Simulation summary

Q: What does r2SCAN+U give for CoNaRbO3 (C2/c, #15)?
A: The energy separation to the next valence band of the same spin is 0.04 eV.

Task: estimate the r2SCAN+U+rVV10 result for MnCdPbCl6 (P-31c, #163).
Answer: energy separation to the next valence band of the same spin 0.22 eV

Task: estimate the r2SCAN+rVV10 result for CsPuBr6 (R-3m).
Answer: energy separation to the next valence band of the same spin 0.34 eV

Task: estimate the r2SCAN result for Nd3CoGaS7 (P63).
Answer: energy separation to the next valence band of the same spin 0.01 eV